DFT results

Formula & Symmetry & Theory & Result \\
\hline
tetragonal Cs$_2$TeI$_4$Cl$_2$ & I4/mmm, no. 139 & r2SCAN+rVV10 & Cs 5p orbital occupancy per atom 6.0; centre of gravity of the occupied Cs 5p states with respect to the top of the valence band -7.39 eV; Te 5s orbital occupancy per atom 2.0; centre of gravity of the occupied Te 5s states with respect to the top of the valence band -11.11 eV; Te 5p orbital occupancy per atom 3.0; I 5p orbital occupancy per atom 5.4 \\
monoclinic C$_9$H$_{25}$IN$_3$NaO & C2/m, no. 12 & r2SCAN+rVV10 & H 1s orbital occupancy per atom 0.7; centre of gravity of the occupied H 1s states with respect to the top of the valence band -5.37 eV; I 5p orbital occupancy per atom 5.6; centre of gravity of the occupied I 5p states with respect to the top of the valence band -0.53 eV \\
monoclinic In$_3$AgSr$_6$ & P2$_1$/m, no. 11 & DFT (r2SCAN) & Ag 4d orbital occupancy per atom 9.9; silver 4d band centre (filled states only, Fermi level at zero) -4.86 eV; In 5s orbital occupancy per atom 1.6; indium 5s band centre (filled states only, Fermi level at zero) -5.13 eV; In 5p orbital occupancy per atom 3.1; indium 5p band centre (filled states only, Fermi level at zero) -1.17 eV \\
Ti5Nb2Pd & I4/mmm & DFT (r2SCAN) & Ti 3d orbital occupancy per atom 2.9; titanium 3d band centre (filled states only, Fermi level at zero) -1.24 eV; Nb 4d orbital occupancy per atom 4.6; niobium 4d band centre (filled states only, Fermi level at zero) -1.46 eV; Pd 4d orbital occupancy per atom 9.1; palladium 4d band centre (filled states only, Fermi level at zero) -3.85 eV \\
monoclinic SnGa$_4$S$_7$ & Pc, no. 7 & DFT (r2SCAN) & S 3p orbital occupancy per atom 4.6; centre of gravity of the occupied S 3p states with respect to the top of the valence band -2.44 eV \\
CsMg4Mn6O15 & Im-3m & r2SCAN+U & Cs 5p orbital occupancy per atom 5.9; cesium 5p band centre (filled states only, Fermi level at zero) -7.65 eV; Mn 3d orbital occupancy per atom 4.9; manganese 3d band centre (filled states only, Fermi level at zero) -4.76 eV; O 2p orbital occupancy per atom 5.1; oxygen 2p band centre (filled states only, Fermi level at zero) -4.12 eV \\
orthorhombic CoLaBaO$_4$ & P2$_1$2$_1$2$_1$, no. 19 & r2SCAN+U & Co 3d orbital occupancy per atom 6.9; centre of gravity of the occupied Co 3d states with respect to the top of the valence band -4.38 eV; O 2p orbital occupancy per atom 5.0; centre of gravity of the occupied O 2p states with respect to the top of the valence band -2.06 eV \\
cubic AuCu$_4$Th & F$\bar{4}$3m, no. 216 & DFT (r2SCAN) & Th 6d orbital occupancy per atom 3.4; thorium 6d band centre (filled states only, Fermi level at zero) -3.24 eV; Th 5f orbital occupancy per atom 0.6; thorium 5f band centre (filled states only, Fermi level at zero) -2.41 eV; Cu 3d orbital occupancy per atom 9.7; copper 3d band centre (filled states only, Fermi level at zero) -3.22 eV \\
tetragonal Bi$_2$CeO$_4$Te & P4/mmm, no. 123 & r2SCAN+U & Bi 6p orbital occupancy per atom 1.6; bismuth 6p band centre (filled states only, Fermi level at zero) -4.89 eV; O 2p orbital occupancy per atom 4.8; oxygen 2p band centre (filled states only, Fermi level at zero) -4.14 eV; Te 5s orbital occupancy per atom 1.9; tellurium 5s band centre (filled states only, Fermi level at zero) -10.58 eV \\
tetragonal SnRh$_2$Y & P4/mmm, no. 123 & DFT (r2SCAN) & Sn 5p orbital occupancy per atom 2.7; tin 5p band centre (filled states only, Fermi level at zero) -3.89 eV \\
monoclinic C$_{16}$H$_{16}$BrF$_3$O$_2$ & P2$_1$, no. 4 & r2SCAN+rVV10 & Br 4p orbital occupancy per atom 5.0; centre of gravity of the occupied Br 4p states with respect to the top of the valence band -2.38 eV; F 2p orbital occupancy per atom 5.2; centre of gravity of the occupied F 2p states with respect to the top of the valence band -6.33 eV \\
La2NiGa4Sn2 & I4/mmm & DFT (r2SCAN) & La 5d orbital occupancy per atom 2.4; lanthanum 5d band centre (filled states only, Fermi level at zero) -2.77 eV; La 4f orbital occupancy per atom 0.2; lanthanum 4f band centre (filled states only, Fermi level at zero) -1.42 eV; Ni 3d orbital occupancy per atom 8.9; nickel 3d band centre (filled states only, Fermi level at zero) -2.16 eV \\
tetragonal OsFr$_3$F$_7$ & P4/mbm, no. 127 & DFT (r2SCAN) & Os 5d orbital occupancy per atom 5.4; centre of gravity of the occupied Os 5d states with respect to the top of the valence band -4.06 eV; F 2p orbital occupancy per atom 5.6; centre of gravity of the occupied F 2p states with respect to the top of the valence band -5.25 eV \\
monoclinic V$_3$BiSr$_3$O$_{12}$ & C2/m, no. 12 & DFT (r2SCAN) & Bi 6s orbital occupancy per atom 1.8; centre of gravity of the occupied Bi 6s states with respect to the top of the valence band -8.07 eV; Bi 6p orbital occupancy per atom 1.2; centre of gravity of the occupied Bi 6p states with respect to the top of the valence band -3.75 eV; V 3d orbital occupancy per atom 3.0; centre of gravity of the occupied V 3d states with respect to the top of the valence band -3.08 eV \\
AcAg2 & P6/mmm & DFT (r2SCAN) & Ac 6d orbital occupancy per atom 2.3; actinium 6d band centre (filled states only, Fermi level at zero) -2.23 eV; Ac 5f orbital occupancy per atom 0.3; actinium 5f band centre (filled states only, Fermi level at zero) -2.51 eV; Ag 4d orbital occupancy per atom 9.8; silver 4d band centre (filled states only, Fermi level at zero) -5.11 eV \\
Rb3MoF7 & Cm & r2SCAN+U & Rb 4p orbital occupancy per atom 6.0; centre of gravity of the occupied Rb 4p states with respect to the top of the valence band -9.38 eV; Mo 4d orbital occupancy per atom 3.4; centre of gravity of the occupied Mo 4d states with respect to the top of the valence band -3.56 eV; F 2p orbital occupancy per atom 5.7; centre of gravity of the occupied F 2p states with respect to the top of the valence band -3.67 eV \\
orthorhombic VCs$_2$Br$_4$Cl$_2$ & Fmmm, no. 69 & r2SCAN+U+rVV10 & Cs 5p orbital occupancy per atom 6.0; centre of gravity of the occupied Cs 5p states with respect to the top of the valence band -6.57 eV; V 3d orbital occupancy per atom 3.4; centre of gravity of the occupied V 3d states with respect to the top of the valence band -2.59 eV; Br 4p orbital occupancy per atom 5.5; centre of gravity of the occupied Br 4p states with respect to the top of the valence band -1.52 eV \\
Na3AsS3 & P213 & DFT (r2SCAN) & As 4s orbital occupancy per atom 1.7; centre of gravity of the occupied As 4s states with respect to the top of the valence band -10.10 eV; As 4p orbital occupancy per atom 2.8; S 3p orbital occupancy per atom 4.9; centre of gravity of the occupied S 3p states with respect to the top of the valence band -1.65 eV \\
monoclinic Zn$_3$Cr$_4$Nb$_2$C$_3$ & C2/c, no. 15 & DFT (r2SCAN) & C 2p orbital occupancy per atom 3.3; carbon 2p band centre (filled states only, Fermi level at zero) -4.84 eV \\
monoclinic FeZnP$_2$O$_7$ & P2$_1$/c, no. 14 & r2SCAN+U & Zn 3d orbital occupancy per atom 10; centre of gravity of the occupied Zn 3d states with respect to the top of the valence band -5.61 eV; Fe 3d orbital occupancy per atom 6.1; centre of gravity of the occupied Fe 3d states with respect to the top of the valence band -3.30 eV; P 3p orbital occupancy per atom 1.0; centre of gravity of the occupied P 3p states with respect to the top of the valence band -6.91 eV \\
monoclinic Ta$_{10}$NiBa$_4$O$_{30}$ & C2, no. 5 & r2SCAN+U & O 2p orbital occupancy per atom 5.0; centre of gravity of the occupied O 2p states with respect to the top of the valence band -2.51 eV \\
orthorhombic Zn$_2$Mg$_4$Y & Cmmm, no. 65 & DFT (r2SCAN) & Y 4d orbital occupancy per atom 2.7; yttrium 4d band centre (filled states only, Fermi level at zero) -1.59 eV; Zn 3d orbital occupancy per atom 10; zinc 3d band centre (filled states only, Fermi level at zero) -7.35 eV \\
trigonal WTl$_2$O$_4$ & P$\bar{3}$m1, no. 164 & DFT (r2SCAN) & O 2p orbital occupancy per atom 4.8; centre of gravity of the occupied O 2p states with respect to the top of the valence band -2.37 eV \\
Ni2GeO4 & Fd-3m & r2SCAN+U & Ni 3d orbital occupancy per atom 8.2; centre of gravity of the occupied Ni 3d states with respect to the top of the valence band -2.63 eV; Ge 4s orbital occupancy per atom 0.6; centre of gravity of the occupied Ge 4s states with respect to the top of the valence band -8.09 eV; Ge 4p orbital occupancy per atom 1.0; centre of gravity of the occupied Ge 4p states with respect to the top of the valence band -5.03 eV \\